DFT results

Within r²SCAN, SrMg2Rh [R3m] is found to have a unit cell volume (hexagonal axes, Z = 3) of 311.5 Å³ and a volume per atom of 25.96 Å³.

Within r²SCAN, SrAg2GeSe2S2 [C2] is found to have a unit cell volume of 387.0 Å³, a number of formula units Z of 2 and a volume per atom of 24.19 Å³.

Within r²SCAN, K3AgH4 [Imm2] is found to have a unit cell volume (16 atoms) of 312.2 Å³.

ZnTaVO6 [Cm] was studied in MACE-MPA-0 (machine-learned potential), where its unit cell volume (18 atoms) equals 219.1 Å³.

Ta5Os3B4 [Pmmm] was studied in GGA-PBE, where its unit cell volume (12 atoms) equals 152.4 Å³.

Within HSE, BaCaCu2Si2 [P-3m1] is found to have a unit cell volume of 136.8 Å³ and a number of atoms in the cell of 6.

Within r2SCAN+rVV10, anti-K2NiF4-type Ca4Sb2O is found to have a unit cell volume (Z = 2) of 353.2 Å³.

CrSn3P4 [P1] was studied in r2SCAN+rVV10, where its unit cell volume (64 atoms) equals 1285 Å³.

BaNi4Si4 [I4/m] was studied in r²SCAN, where its unit cell volume equals 273.4 Å³ and its number of atoms in the cell equals 18.

Within PET-OMat-S (machine-learned potential), B-phase vanadium(IV) oxide is found to have a unit cell volume of 288.4 Å³ and a number of formula units Z of 8.

Within r²SCAN, Al5P2As2Sb [C2] is found to have a unit cell volume of 460.3 Å³ and a number of formula units Z of 2.

Li2Mg2AlGaO6 [C2] was studied in HSE, where its unit cell volume equals 205.0 Å³, its number of formula units Z equals 2 and its volume per atom equals 8.543 Å³.

Within SevenNet-0 (machine-learned potential), RuCu [P-6m2] is found to have a unit cell volume (2 atoms) of 26.57 Å³.

Within PET-MAD-S 1.6 (machine-learned potential), CdIn2SnAs4 [I-42m] is found to have a unit cell volume (Z = 2) of 454.2 Å³ and a volume per atom of 28.39 Å³.

Ce2Br5 [P21/m] was studied in PET-OMat-S (machine-learned potential) (remark: doubtful: it relaxed to a cell whose proportions differ from the given one's by over 8%), where its unit cell volume equals 518.6 Å³ and its number of formula units Z equals 2.

PtTe5 [C2/m] was studied in r2SCAN+rVV10, where its unit cell volume equals 345.5 Å³, its number of formula units Z equals 2 and its volume per atom equals 28.79 Å³.

Within r2SCAN+U+rVV10, LiMnO2 [Cm] is found to have a unit cell volume of 370.0 Å³ and a number of atoms in the cell of 40.

LiGaV2O7 [C2] was studied in PBE+U, where its unit cell volume (22 atoms) equals 273.2 Å³ and its volume per atom equals 12.42 Å³.

9R metallic lithium was studied in optB86b-vdW, where its unit cell volume (hexagonal axes) equals 183.3 Å³ and its number of atoms in the cell equals 9.

LiN3 [R-3m] was studied in SevenNet-l3i5+D3(BJ) (machine-learned potential), where its unit cell volume (hexagonal axes, 12 atoms) equals 130.6 Å³.

Sn3SbAs4 [Cmmm] was studied in r²SCAN, where its unit cell volume (16 atoms) equals 383.8 Å³.

Ti4AgCu [P4/mmm] was studied in EAM (force field), where its unit cell volume equals 101.0 Å³ and its number of atoms in the cell equals 6.

Within r²SCAN, SrAuGa6 [P4/mmm] is found to have a unit cell volume of 161.1 Å³, a number of formula units Z of 1 and a volume per atom of 20.14 Å³.

Within r²SCAN, Ta2VMo3 [P4/mmm] is found to have a unit cell volume (Z = 1) of 95.35 Å³.